Q: What does HSE give for As_{i} migration in InGaZnO4 (ordered crystalline, 3+ charge state) (remark: this method missed its lab check)?
A: The migration barrier (along [0 1 0]) is 1.46 eV.

Task: estimate the r²SCAN + SOC result for Co2NiRh [Pmma].
Answer: spin magnetisation 1.39 T